DFT results

crystal  space group  method  result
Al4ZnS7  Pmn21, #31  r2SCAN+rVV10  elastic stiffness C11 58.7 GPa; elastic stiffness C12 17.5 GPa; elastic stiffness C13 7.2 GPa; elastic stiffness C22 54.6 GPa; elastic stiffness C23 8.2 GPa; elastic stiffness C33 83.7 GPa
SnCrSe4  C2/m, #12  r2SCAN+rVV10  elastic stiffness C46 -6.2 GPa